Computed values

Task: estimate the DFT-r2SCAN result for tetragonal Mn$_{6}$AlSi (P4/mmm, tetragonal).
Answer: ⟨ε$_{2}$^inter⟩ (λ = 800–2500 nm) 29.1, average C$_{abs}$/V of a small sphere in water (λ = 700–1350 nm) 5.04 μm² per μm³ and average C$_{abs}$/V of a small sphere in water (λ = 400–700 nm) 12.3 μm² per μm³

Q: What does DFT-r2SCAN give for cubic Co$_{2}$TiSi (Fm$\bar{3}$m, cubic)?
A: The ⟨ε$_{2}$^inter⟩ (λ = 800–2500 nm) is 9.1, the average C$_{abs}$/V of a small sphere in water (λ = 700–1350 nm) is 3.03 μm² per μm³ and the average C$_{abs}$/V of a small sphere in water (λ = 400–700 nm) is 4.0 μm² per μm³.